First-principles data

UTaO4 (R-3m)
functional: r²SCAN+U
remark: the magnetic order is undecided
maximum local moment m_max: 2.26 μB
μ_0M_s: 0.48 T
Fermi-level spin polarization magnitude: 100 %
E(lowest non-FM order) − E(FM): 3 meV per magnetic atom

2H-SiC (P6_3mc), +2.25% shear deformation between [0001] and [11-20]
functional: DFT (PBE)
direction-averaged hole mass mh (harmonic mean): 0.683 m0
strain energy per atom: 2.512 meV per atom
τ_shear: 3.405 GPa
experiment: unstrained SiC (4H, P63mc): hole mass = 1 m_e (300 K)

RbPt4Tl (Cmmm)
functional: r2SCAN meta-GGA
crystallographic density Dx: 13.16 g cm⁻³
signed distance to the hull of all other phases (positive above): 32 meV per atom
DOS(EF): 0.36 per eV per atom

LiRh2As (Fm-3m)
functional: r2SCAN meta-GGA
mean atomic volume: 12.7 Å³ per atom

TiWGe4 (P4/mmm)
functional: r2SCAN meta-GGA
mean atomic volume: 15.4 Å³ per atom

Mg3TiO2N2 (Fmm2)
functional: r²SCAN+rVV10
crystallographic density Dx: 3.89 g cm⁻³
cohesive energy of the solid: 5.44 eV atom⁻¹

(H3O)LiSO4 (P1)
functional: r2SCAN meta-GGA
crystallographic density Dx: 1.96 g cm⁻³
signed distance to the hull of all other phases (positive above): 16 meV per atom
cohesive energy of the solid: 4.02 eV atom⁻¹

Si2H (R-3m)
functional: HSE06+D3
mean atomic volume: 16.6 Å³ per atom